Within r2SCAN+rVV10, Tl4SeCl2 (space group I-42d) is found to have a net moment of 0.00 μB/formula unit.
the Lu-Mn-Bi compound LuMn5Bi6 (space group R-3) was studied in r2SCAN meta-GGA, where its net moment equals 20.07 μB/formula unit.
DySF (space group P4/nmm) was studied in r2SCAN+rVV10 (remark: 4f moments left out), where its net moment equals 0.00 μB/formula unit.
CeCo2Cl8 (cerium cobalt chloride) (space group C2/c) was studied in r2SCAN+U+rVV10, where its net moment equals 0.00 μB/formula unit.
Within rev-vdW-DF2, TiVPtSe6 (titanium vanadium platinum selenide) (space group Cm) (remark: another spin order may be lower) is found to have a net moment of 1.00 μB/formula unit.
Within LDA (VWN), the Mn-Cu-In compound Mn2CuIn (space group F-43m) is found to have a net moment of 0.28 μB/formula unit.
the Fe-Pd compound Fe7Pd (space group Im-3m) was studied in DFT (PBE), where its net moment equals 17.13 μB/formula unit.
Ba2Np2O7 (barium neptunium oxide) (space group Imma) was studied in r2SCAN meta-GGA, where its net moment equals 4.00 μB/formula unit.
Tl2Cu3CrF12 (thallium copper chromium fluoride) (space group C2/m) was studied in r2SCAN+U, where its net moment equals 1.00 μB/formula unit.
MnPt7 (space group Cmmm) was studied in r2SCAN meta-GGA (remark: another spin order may be lower), where its net moment equals 5.09 μB/formula unit.
Within r2SCAN+rVV10, Au2TeCl6 (space group C2/m) is found to have a net moment of 0.00 μB/formula unit.
Within r2SCAN meta-GGA, PtTh4Te4 (platinum thorium telluride) (space group C2/m) is found to have a net moment of 0.00 μB/formula unit.